Within r²SCAN+U, CaPuTi₂O₆ (Pc) is found to have a magnetic moment of 0.00 μB/formula unit.
Within r2SCAN meta-GGA, Co2Ta9S6 (P-62m) is found to have a magnetic moment per formula unit of 0.00 μB.
NaClF2 (R-3m) was studied in GGA-PBE, where its magnetic moment equals 0.00 μB per formula unit.
strontium tellurate (Pbcn) was studied in r²SCAN+rVV10, where its net moment per formula unit equals 0.00 μB.
LiNiAlBr₆ (P312) was studied in r2SCAN meta-GGA (remark: the magnetic order is undecided), where its magnetic moment equals 2.00 μB per formula unit.
ErPtSi (Pnma) was studied in r2SCAN meta-GGA (remark: 4f moments left out), where its net moment equals 0.00 μB per formula unit.
CaFe₅O₉ (P2₁/c) was studied in r²SCAN+U, where its magnetic moment per formula unit equals 0.00 μB.
CsRb₄Cl₅ (C2/m) was studied in r²SCAN+rVV10, where its magnetic moment equals 0.00 μB per formula unit.
Within r2SCAN meta-GGA, SnGe₂O₆ (Ibam) is found to have a net magnetic moment of 0.00 μB per formula unit.
Within r2SCAN meta-GGA, Mn₂FeNi (P4/mmm) is found to have a total magnetic moment of 9.56 μB per formula unit.
indium sulfide (Pm) was studied in HSE06 hybrid DFT, where its magnetic moment equals 0.00 μB per formula unit.
Within r²SCAN+rVV10, CsRbWMo₂Tc₃Sb₃Se₃ (P2₁/m) (remark: the magnetic order is undecided) is found to have a net moment of 0.36 μB/formula unit.